Simulation summary

Q: What does r²SCAN, against HSE06's band edges give for Ag on Ba's site in BaNb2O6 [C2221]?
A: The donor ionisation energy (E_C − E_D) is 2.87 eV, the depth of the defect's deepest level from the nearer band edge is 2.01 eV and the E_A − E_V for Ag is 2.01 eV.

Q: What does r²SCAN+rVV10, against HSE06's band edges give for Mo on P's site in AgP15 [P-1]?
A: The donor ionisation energy (E_C − E_D) is 0.92 eV, the acceptor CTL w.r.t. VBM is 1.06 eV and the depth of the defect's deepest level from the nearer band edge is 0.73 eV.